{"compound": "ThSn₂O₆", "space_group": "C2/m, No. 12", "system": "wavelength: 248, thickness: 2000, diameter: 80, bias: 5, gap: HSE06, bands: semilocal", "method": "AMSET (on r2SCAN's bands)", "μn (photodiode) [cm²/(V s)]": 65.0, "hole mobility in the photodiode [cm²/(V s)]": 2.8}
{"compound": "BaSrMg₄BiAs₃", "space_group": "C2/m, No. 12", "system": "wavelength: 580, thickness: 500, diameter: 5, bias: 0, gap: HSE06, bands: semilocal", "method": "AMSET (on r2SCAN's bands)", "μn (photodiode) [cm²/(V s)]": 85.6, "hole mobility in the photodiode [cm²/(V s)]": 52.9}